r2SCAN predicts that AgAlZn6 in P4/mmm has a permittivity at 633 nm (ε1) of -37 and a permittivity at 633 nm (ε2) of 13. r²SCAN+SOC gives Rb6IBr2Cl3 in C2/m a valence spin splitting of 0.00 meV, a valence spin splitting coefficient α of 0.00 eV Å, a conduction spin splitting of 0.00 meV and a conduction spin splitting coefficient α of 0.00 eV Å. r²SCAN+rVV10 gives C10H13ClO2 in P21 an electron mass (along a) of 3.0 m_e, an electron mass (along b) of 11 m_e and an electron mass (normal to the ab plane) of 31 m_e. r2SCAN gives Cu4KP3 in R-3m a formation energy of -0.2 eV per atom.